DFT results

Calculations on hexagonal LuCo4B [P6/mmm, no. 191] (double counting: fixed, kelvin: 600) with PBEsol+DMFT at 600 K with a fixed double counting, paramagnetic yield a PM-state E_gap (DMFT) of 0.0 eV, a DMFT mass renormalization of 2.0, a Sommerfeld coefficient γ per formula unit from DMFT of 51.3 mJ/(mol K²), a maximum single-axis long-lived local moment of the paramagnetic phase from DMFT of 0.9 μ_B and a max. local √⟨m_z²⟩ (DMFT) of 1.63 μ_B. Calculations on BaFe(SO4)2 [P-1] (double counting: following, kelvin: 600) with PBEsol+DMFT at 600 K, paramagnetic yield a PM-state E_gap (DMFT) of 4.3 eV, a maximum single-axis long-lived local moment of the paramagnetic phase from DMFT of 3.9 μ_B and a max. local √⟨m_z²⟩ (DMFT) of 3.89 μ_B. With PBEsol+DMFT at 600 K with a fixed double counting, paramagnetic, we obtain for NiPt2Zn [I4/mmm] (double counting: fixed, kelvin: 600) a PM-state E_gap (DMFT) of 0.0 eV, a DMFT mass renormalization of 1.8, a Sommerfeld coefficient γ per formula unit from DMFT of 25.8 mJ/(mol K²), a maximum single-axis long-lived local moment of the paramagnetic phase from DMFT of 0.5 μ_B and a max. local √⟨m_z²⟩ (DMFT) of 1.04 μ_B. Calculations on KTi2OTe2 [P4/mmm] (double counting: fixed, kelvin: 600) with PBEsol+DMFT at 600 K with a fixed double counting, paramagnetic yield a PM-state E_gap (DMFT) of 0.0 eV, a DMFT mass renormalization of 1.7, a Sommerfeld coefficient γ per formula unit from DMFT of 12.8 mJ/(mol K²), a maximum single-axis long-lived local moment of the paramagnetic phase from DMFT of 0.5 μ_B and a max. local √⟨m_z²⟩ (DMFT) of 1.58 μ_B. With PBEsol+DMFT at 600 K, paramagnetic, we obtain for hexagonal LiNiN [P-6m2, no. 187] (double counting: following, kelvin: 600) a PM-state E_gap (DMFT) of 0.0 eV, a DMFT mass renormalization of 1.3, a Sommerfeld coefficient γ per formula unit from DMFT of 4.6 mJ/(mol K²), a maximum single-axis long-lived local moment of the paramagnetic phase from DMFT of 0.1 μ_B and a max. local √⟨m_z²⟩ (DMFT) of 1.10 μ_B. With PBEsol+DMFT at 600 K, paramagnetic, we obtain for tetragonal Cs2Co2Te2Cl [I4/mmm, no. 139] (double counting: following, kelvin: 600) a PM-state E_gap (DMFT) of 0.0 eV, a maximum single-axis long-lived local moment of the paramagnetic phase from DMFT of 1.9 μ_B and a max. local √⟨m_z²⟩ (DMFT) of 2.02 μ_B. Calculations on KMnGa2As [P4/nmm] (double counting: fixed, kelvin: 600) with PBEsol+DMFT at 600 K with a fixed double counting, paramagnetic yield a PM-state E_gap (DMFT) of 0.0 eV, a maximum single-axis long-lived local moment of the paramagnetic phase from DMFT of 3.8 μ_B and a max. local √⟨m_z²⟩ (DMFT) of 3.93 μ_B. With PBEsol+DMFT at 600 K, paramagnetic, we obtain for alpha-manganese(III) oxide hydroxide (double counting: following, kelvin: 600) a PM-state E_gap (DMFT) of 1.9 eV, a maximum single-axis long-lived local moment of the paramagnetic phase from DMFT of 3.9 μ_B and a max. local √⟨m_z²⟩ (DMFT) of 3.97 μ_B. With PBEsol+DMFT at 600 K with a fixed double counting, paramagnetic, we obtain for tetragonal YThFe4Ge4 [P4/mmm, no. 123] (double counting: fixed, kelvin: 600) a PM-state E_gap (DMFT) of 0.0 eV, a DMFT mass renormalization of 1.4, a Sommerfeld coefficient γ per formula unit from DMFT of 26.8 mJ/(mol K²), a maximum single-axis long-lived local moment of the paramagnetic phase from DMFT of 0.4 μ_B and a max. local √⟨m_z²⟩ (DMFT) of 1.77 μ_B. With PBEsol+DMFT at 600 K with a fixed double counting, paramagnetic, we obtain for CoNi5Ga [Cm] (double counting: fixed, kelvin: 600) a PM-state E_gap (DMFT) of 0.0 eV, a DMFT mass renormalization of 2.2, a Sommerfeld coefficient γ per formula unit from DMFT of 95.9 mJ/(mol K²), a maximum single-axis long-lived local moment of the paramagnetic phase from DMFT of 1.1 μ_B and a max. local √⟨m_z²⟩ (DMFT) of 1.69 μ_B. With PBEsol+DMFT at 600 K, paramagnetic, we obtain for α-diiron trioxide (double counting: following, kelvin: 600) a PM-state E_gap (DMFT) of 4.0 eV, a maximum single-axis long-lived local moment of the paramagnetic phase from DMFT of 4.7 μ_B and a max. local √⟨m_z²⟩ (DMFT) of 4.73 μ_B. In experiments on Fe2O3 (α, corundum type, R-3c), the band gap is 2.1 eV. Calculations on inverse spinel cupric ferrite [Imma, no. 74] (double counting: following, kelvin: 600) with PBEsol+DMFT at 600 K, paramagnetic yield a PM-state E_gap (DMFT) of 2.9 eV, a maximum single-axis long-lived local moment of the paramagnetic phase from DMFT of 4.7 μ_B and a max. local √⟨m_z²⟩ (DMFT) of 4.74 μ_B. Calculations on Sr4FeO5 [Pmmm] (double counting: following, kelvin: 1200) with PBEsol+DMFT at 1200 K, paramagnetic yield a PM-state E_gap (DMFT) of 1.3 eV, a maximum single-axis long-lived local moment of the paramagnetic phase from DMFT of 3.8 μ_B and a max. local √⟨m_z²⟩ (DMFT) of 3.83 μ_B. With PBEsol+DMFT at 600 K with a fixed double counting, paramagnetic, we obtain for full-Heusler Fe2VAl (double counting: fixed, kelvin: 600) a PM-state E_gap (DMFT) of 0.0 eV, a maximum single-axis long-lived local moment of the paramagnetic phase from DMFT of 0.0 μ_B and a max. local √⟨m_z²⟩ (DMFT) of 1.75 μ_B. With PBEsol+DMFT at 600 K, paramagnetic, we obtain for tetragonal Rb3Mn4CuP4 [I4/mmm, no. 139] (double counting: following, kelvin: 600) a PM-state E_gap (DMFT) of 0.8 eV, a maximum single-axis long-lived local moment of the paramagnetic phase from DMFT of 4.6 μ_B and a max. local √⟨m_z²⟩ (DMFT) of 4.61 μ_B. With PBEsol+DMFT at 600 K with a fixed double counting, paramagnetic, we obtain for trigonal LiV3S4 [P-3m1, no. 164] (double counting: fixed, kelvin: 600) a PM-state E_gap (DMFT) of 0.0 eV, a maximum single-axis long-lived local moment of the paramagnetic phase from DMFT of 2.5 μ_B and a max. local √⟨m_z²⟩ (DMFT) of 2.80 μ_B. With PBEsol+DMFT at 600 K with a fixed double counting, paramagnetic, we obtain for L10 MnIr (double counting: fixed, kelvin: 600) a PM-state E_gap (DMFT) of 0.0 eV, a maximum single-axis long-lived local moment of the paramagnetic phase from DMFT of 2.9 μ_B and a max. local √⟨m_z²⟩ (DMFT) of 3.28 μ_B. With PBEsol+DMFT at 600 K with a fixed double counting, paramagnetic, we obtain for Co2Si [Pnma] (double counting: fixed, kelvin: 600) a PM-state E_gap (DMFT) of 0.0 eV, a DMFT mass renormalization of 1.6, a Sommerfeld coefficient γ per formula unit from DMFT of 14.2 mJ/(mol K²), a maximum single-axis long-lived local moment of the paramagnetic phase from DMFT of 0.3 μ_B and a max. local √⟨m_z²⟩ (DMFT) of 1.41 μ_B. In experiments on Co2Si (Pnma), the band gap is 0 eV (metallic, no gap). Calculations on LiFeO2 [Pmc21] (double counting: following, kelvin: 600) with PBEsol+DMFT at 600 K, paramagnetic yield a PM-state E_gap (DMFT) of 4.4 eV, a maximum single-axis long-lived local moment of the paramagnetic phase from DMFT of 4.7 μ_B and a max. local √⟨m_z²⟩ (DMFT) of 4.70 μ_B. With PBEsol+DMFT at 600 K, paramagnetic, we obtain for monoclinic Na2CoO3 [C2/m, no. 12] (double counting: following, kelvin: 600) a PM-state E_gap (DMFT) of 0.0 eV, a DMFT mass renormalization of 3.3, a Sommerfeld coefficient γ per formula unit from DMFT of 39.9 mJ/(mol K²), a maximum single-axis long-lived local moment of the paramagnetic phase from DMFT of 0.9 μ_B and a max. local √⟨m_z²⟩ (DMFT) of 1.57 μ_B. With PBEsol+DMFT at 600 K with a fixed double counting, paramagnetic, we obtain for hexagonal ThCo4B [P6/mmm, no. 191] (double counting: fixed, kelvin: 600) a PM-state E_gap (DMFT) of 0.0 eV, a DMFT mass renormalization of 2.0, a Sommerfeld coefficient γ per formula unit from DMFT of 63.4 mJ/(mol K²), a maximum single-axis long-lived local moment of the paramagnetic phase from DMFT of 1.0 μ_B and a max. local √⟨m_z²⟩ (DMFT) of 1.63 μ_B. With PBEsol+DMFT at 600 K, paramagnetic, we obtain for trigonal YCrI [P-3m1, no. 164] (double counting: following, kelvin: 600) a PM-state E_gap (DMFT) of 0.0 eV, a DMFT mass renormalization of 2.3, a Sommerfeld coefficient γ per formula unit from DMFT of 10.2 mJ/(mol K²), a maximum single-axis long-lived local moment of the paramagnetic phase from DMFT of 1.4 μ_B and a max. local √⟨m_z²⟩ (DMFT) of 2.54 μ_B. With PBEsol+DMFT at 600 K with a fixed double counting, paramagnetic, we obtain for AcMnSi [P4/nmm] (double counting: fixed, kelvin: 600) a PM-state E_gap (DMFT) of 0.0 eV, a maximum single-axis long-lived local moment of the paramagnetic phase from DMFT of 3.1 μ_B and a max. local √⟨m_z²⟩ (DMFT) of 3.38 μ_B. With PBEsol+DMFT at 600 K with a fixed double counting, paramagnetic, we obtain for cubic Co8H [Fm-3m, no. 225] (double counting: fixed, kelvin: 600) a PM-state E_gap (DMFT) of 0.0 eV, a DMFT mass renormalization of 2.2, a Sommerfeld coefficient γ per formula unit from DMFT of 114.2 mJ/(mol K²), a maximum single-axis long-lived local moment of the paramagnetic phase from DMFT of 0.8 μ_B and a max. local √⟨m_z²⟩ (DMFT) of 1.64 μ_B. With PBEsol+DMFT at 600 K with a fixed double counting, paramagnetic, we obtain for tetragonal SrTi2Sb2O [P4/mmm, no. 123] a PM-state E_gap (DMFT) of 0.0 eV, a DMFT mass renormalization of 1.4, a Sommerfeld coefficient γ per formula unit from DMFT of 11.9 mJ/(mol K²), a max. local √⟨m_z²⟩ (DMFT) of 1.54 μ_B and a maximum single-axis long-lived local moment of the paramagnetic phase from DMFT of 0.3 μ_B. Calculations on tetragonal TiCo2Pd [P4/mmm, no. 123] (kelvin: 600) with PBEsol+DMFT at 600 K, paramagnetic yield a PM-state E_gap (DMFT) of 0.0 eV. Calculations on Sr2NiRuO6 [I4/m] (j: 0.3, double counting: following, kelvin: 600) with PBEsol+DMFT at 600 K with J = 0.3 eV, paramagnetic yield a PM-state E_gap (DMFT) of 0.0 eV, a maximum single-axis long-lived local moment of the paramagnetic phase from DMFT of 1.4 μ_B and a max. local √⟨m_z²⟩ (DMFT) of 2.01 μ_B. Calculations on monoclinic FeAu(CN)3 [P2_1/m, no. 11] (double counting: following, kelvin: 600) with PBEsol+DMFT at 600 K, paramagnetic yield a PM-state E_gap (DMFT) of 0.8 eV, a maximum single-axis long-lived local moment of the paramagnetic phase from DMFT of 3.7 μ_B and a max. local √⟨m_z²⟩ (DMFT) of 3.74 μ_B. Calculations on Co8PdS8 [Fm-3m] with PBEsol+DMFT at 600 K with a fixed double counting, paramagnetic yield a PM-state E_gap (DMFT) of 0.0 eV, a DMFT mass renormalization of 1.4, a Sommerfeld coefficient γ per formula unit from DMFT of 19.2 mJ/(mol K²), a max. local √⟨m_z²⟩ (DMFT) of 1.47 μ_B and a maximum single-axis long-lived local moment of the paramagnetic phase from DMFT of 0.1 μ_B. Calculations on hexagonal MnFeP [P-62m, no. 189] (double counting: fixed, kelvin: 600) with PBEsol+DMFT at 600 K with a fixed double counting, paramagnetic yield a PM-state E_gap (DMFT) of 0.0 eV, a maximum single-axis long-lived local moment of the paramagnetic phase from DMFT of 2.8 μ_B and a max. local √⟨m_z²⟩ (DMFT) of 3.10 μ_B. Calculations on tetragonal YNi2O4 [I4_1/a, no. 88] (double counting: fixed, kelvin: 600) with PBEsol+DMFT at 600 K with a fixed double counting, paramagnetic yield a PM-state E_gap (DMFT) of 0.0 eV, a DMFT mass renormalization of 3.7, a Sommerfeld coefficient γ per formula unit from DMFT of 48.8 mJ/(mol K²), a maximum single-axis long-lived local moment of the paramagnetic phase from DMFT of 0.9 μ_B and a max. local √⟨m_z²⟩ (DMFT) of 1.36 μ_B. With PBEsol+DMFT at 600 K with a fixed double counting, paramagnetic, we obtain for cubic CdTi2S4 [Fd-3m, no. 227] (double counting: fixed, kelvin: 600) a PM-state E_gap (DMFT) of 0.0 eV, a DMFT mass renormalization of 1.8, a Sommerfeld coefficient γ per formula unit from DMFT of 31.0 mJ/(mol K²), a maximum single-axis long-lived local moment of the paramagnetic phase from DMFT of 0.6 μ_B and a max. local √⟨m_z²⟩ (DMFT) of 1.54 μ_B.